crystal	space group	functional	remark	result
Tm<sub>2</sub>B<sub>5</sub>C	Pmc2<sub>1</sub>	DFT-PBEsol	-	cell volume (Z = 2) 167.8 Å³; volume per atom 10.49 Å³
CsRbSnFI<sub>5</sub>	Imm2	DFT-r2SCAN	-	cell volume (Z = 2) 784.7 Å³
Pb<sub>5</sub>CdBr<sub>12</sub>	C2/m	r2SCAN+rVV10	-	cell volume 1225 Å³; number of formula units Z 2; volume per atom 34.02 Å³
Sc<sub>3</sub>SiTe<sub>2</sub>	C2/m	DFT-r2SCAN	-	cell volume (Z = 4) 574.3 Å³
Si<sub>3</sub>GeO<sub>8</sub>	Cc	DFT-r2SCAN	-	cell volume 572.6 Å³; number of formula units Z 4
IrPd	R-3m	DFT (LDA)	-	cell volume (hexagonal axes) 84.14 Å³; number of atoms in the cell 6
CsTlIn<sub>2</sub>Br<sub>4</sub>	P2/m	BLYP	-	cell volume (8 atoms) 356.4 Å³
CsHg<sub>3</sub>Br<sub>7</sub>	C2/m	r2SCAN+rVV10	-	cell volume (22 atoms) 713.0 Å³
HfNb<sub>3</sub>	P4/mmm	DFT-PBEsol	-	cell volume 73.29 Å³; number of formula units Z 1; volume per atom 18.32 Å³
Al<sub>2</sub>PAs	R3m	rSCAN	-	cell volume (hexagonal axes) 259.8 Å³; number of formula units Z 3
BaZnSbH	P3m1	AM05	-	cell volume (Z = 1) 91.36 Å³; volume per atom 22.84 Å³
niobium(V) oxide	Pmmn	SevenNet-0 (machine-learned potential)	-	cell volume (14 atoms) 206.0 Å³
Fe2NiSi	F-43m	DFT-PBEsol	-	cell volume (Z = 4) 172.3 Å³
ZrAs<sub>2</sub>O<sub>6</sub>F<sub>2</sub>	P-3m1	r2SCAN+D3(BJ)	-	cell volume 162.8 Å³; number of formula units Z 1
LuCo<sub>2</sub>In	Pmma	DFT-r2SCAN	-	cell volume (Z = 2) 139.5 Å³; volume per atom 17.44 Å³
Y4Zr	I4/m	DFT-r2SCAN	-	cell volume (Z = 2) 305.8 Å³
Na<sub>2</sub>ZnBr<sub>4</sub>	Pc	r2SCAN+rVV10	-	cell volume 417.6 Å³; number of atoms in the cell 14
InAlAsBi	Pmm2	PBE+D3(BJ)	-	cell volume (4 atoms) 120.5 Å³
Hf<sub>2</sub>TiSiO<sub>8</sub>	P2/m	PET-MAD-S 1.6 (machine-learned potential)	-	cell volume (12 atoms) 129.5 Å³
titanium dioxide	Fd-3m	Buckingham (force field)	-	cell volume (Z = 8) 611.9 Å³; volume per atom 25.50 Å³
orpiment (arsenic(III) sulfide)	P2<sub>1</sub>/c	r2SCAN+rVV10	-	cell volume (20 atoms) 472.4 Å³
Ru<sub>7</sub>Al	P-6m2	PET-OMAD-S (machine-learned potential)	-	cell volume 106.9 Å³; number of formula units Z 1
Hg8S6TeSe	Pm	DFT-r2SCAN	doubtful: two programs disagree under PBEsol	cell volume 442.9 Å³; number of formula units Z 1
Ba<sub>2</sub>Ag<sub>6</sub>In	P-3m1	DFT-r2SCAN	-	cell volume (9 atoms) 224.6 Å³; volume per atom 24.96 Å³
Ni5Sb4O15	P3c1	DFT-HSE06	-	cell volume (Z = 2) 505.9 Å³
MnFe<sub>5</sub>	Amm2	PET-OMat-S (machine-learned potential)	-	cell volume 122.3 Å³; number of formula units Z 2
Al<sub>2</sub>GaAs<sub>3</sub>	R3	DFT-r2SCAN	-	cell volume (hexagonal axes) 822.7 Å³; number of atoms in the cell 36; volume per atom 22.85 Å³
ordered YGa<sub>1.5</sub>Al<sub>0.5</sub>N<sub>3</sub>	P3m1	PET-OMat-S (machine-learned potential)	-	cell volume 134.2 Å³; number of atoms in the cell 12
YGaO3	P63/mmc	DFT-HSE06	-	cell volume (10 atoms) 123.2 Å³
InSbTe<sub>3</sub>	Amm2	SevenNet-l3i5 (machine-learned potential)	-	cell volume (Z = 4) 726.4 Å³; volume per atom 36.32 Å³
Sr2Mg2HfScPt4	C222	PET-OMat-S (machine-learned potential)	-	cell volume 456.7 Å³; number of atoms in the cell 20
CdGa5	P-6m2	DFT (LDA)	-	cell volume 107.5 Å³; number of formula units Z 1